Computed values

ZnGa2SiO6 in P-3m1, No. 164 by r²SCAN+D3(BJ) → unit-cell volume (10 atoms) 105.5 Å³
V2O5 in C2/m, No. 12 by r²SCAN+rVV10 → unit-cell volume 172.8 Å³, number of formula units Z 2, volume per atom 12.34 Å³